Zr3Al3C5(0001) [P63/mmc]/CrN(100) [Fm-3m] interface by r2SCAN+rVV10 (remark: this method failed a lab check: work of separation) -> work of separation 2.72 J/m²
Sc2Te2.25S0.75 (Fddd), random solid solution by r2SCAN+rVV10 -> mean nearest neighbour distances (Sc–Te) 2.90 Å, mean nearest neighbour distances (Sc–S) 2.64 Å
VCsSe3 (C2221) by GGA-PBEsol -> lowest optical phonon at the zone centre (negative if imaginary) 40.85 cm⁻¹
CaY3Mg8 (P3m1) by r2SCAN meta-GGA -> bulk modulus 41 GPa
FeRuSrGe2 (I-4m2), (100) surface, 4.1 Å film by HSE06 hybrid DFT -> density of states within about 0.2 eV of the Fermi level 0.310 states/eV per atom, spin polarisation near the Fermi level 29.86 %, largest spin moment on one atom 3.063 μB
LiCl(100) [Fm-3m]/In2O3(100) [Ia-3] interface by r2SCAN+rVV10 -> work of separation 0.78 J/m², shortest distance across 1.80 Å, interface dipole -0.52 eV
CuYbAs2 (P4/nmm) by r2SCAN meta-GGA -> resistivity times mean free path along worst axis 33.0 ×10⁻¹⁶ Ω m²
SrZrO3(100) [Pm-3m]/SnO(001) [P4/nmm] interface by r2SCAN+rVV10 -> work of separation 0.414 J/m², shortest distance across 3.37 Å, interface dipole -0.206 eV
ScCuSb2S5 (Cmc21), Zr at the Sc position by r2SCAN+rVV10 with HSE06 band edges -> transition level above valence band (+1/0) 1.56 eV, transition level below conduction band (+1/0) 0.02 eV
KCrBrCl2 (P4/mmm) by r2SCAN+U+rVV10 -> reflectance (450 nm) 5 %, reflectance (550 nm) 2 %, reflectance (633 nm) 1 %, reflectance (650 nm) 1 %
InZn3Sr2 (Fmmm) by r2SCAN meta-GGA -> states at the Fermi level 0.68 per eV per atom
germania (I-42d), at 600 K by r2SCAN meta-GGA -> lattice thermal conductivity (a) 4.4 W/(m K), lattice thermal conductivity (b) 4.4 W/(m K), lattice thermal conductivity (c) 3.0 W/(m K)